Formula  Symmetry  Case  Theory  r2SCAN Ziman electron-phonon resistivity at 77 K, SOC-corrected where applicable [μΩ cm]
Ta$_{4}$Ru  R-3m, #166  spin-orbit: if heavy  the Boltzmann equation for a metal (r2SCAN, scaled by Ziman's formula, with PBEsol's spin-orbit correction)  2.04
NaHgIn$_{4}$  Cmmm, #65  -  the Boltzmann equation for a metal (r2SCAN, scaled by Ziman's formula, with PBEsol's spin-orbit correction)  5.46
CaAuIn2  Cmcm  -  the Boltzmann equation for a metal (r2SCAN, scaled by Ziman's formula, with PBEsol's spin-orbit correction)  3.53